Simulation summary

formula	symmetry	experiment	method	result
Zr3NbAl12	P4mm	-	r2SCAN	energy above hull 26 meV/atom; cohesive energy 4.65 eV/atom; states at Fermi level 0.26 per eV per atom; unenhanced Sommerfeld coefficient 9.8 mJ/(mol K²); density 4.25 g/cm³
trigonal CoBiTeO6	P-31c, no. 163	-	a learned potential, harmonic, at constant volume, without any electrons' part, on a structure that the potential relaxed and DFT didn't	harmonic heat capacity at 298 K by a learned potential 162.9 J/(mol K)
C11b MoSi2	-	Sommerfeld coefficient 0.57 mJ/(mol K²) (low-temperature specific heat)	r²SCAN+DMFT at 600 K with a fixed double counting, paramagnetic	paramagnet's gap by DMFT 0.0 eV; mass enhancement by DMFT 1.06; electronic heat capacity coefficient γ by DMFT, per formula unit 0.5 mJ/(mol K²); instantaneous local moment by DMFT 1.641 μB; lasting local moment by DMFT 0.09 μB
RbBaCu2F8	I-4	-	r2SCAN	energy above hull 109 meV/atom; cohesive energy 4.00 eV/atom; states at Fermi level 0.41 per eV per atom; unenhanced Sommerfeld coefficient 11.5 mJ/(mol K²); density 4.56 g/cm³